Simulation summary

| crystal | symmetry | theory | unit-cell volume [Å³] | number of formula units Z | volume per atom [Å³] |
|---|---|---|---|---|---|
| ZnHgCu2 | Pmmm | DFT (PBEsol) | 56.00 | 1 | 14.00 |